DFT results

We ran r2SCAN on Mg2InGa8 (P4/mmm) and found that its volume is 19.2 Å³/atom.

When Cl_O-V_O in wurtzite zinc oxide (P63mc) is calculated with HSE06 (remark: shallow levels aren't counted), the highest stable charge is 3 e and the lowest stable charge is 1 e.

We ran HSE06+BSE on cubic Cs2NaAlF6 ((001) plane strained biaxially by +2%) and found that its binding energy of the lowest direct exciton is 1.358 eV and its refractive index at 589 nm with excitons is 1.550.

We ran r2SCAN+D3(BJ) on lithium triniobate (LiNb3O8) (C2/c) and found that its formation energy is -2.87 eV/atom.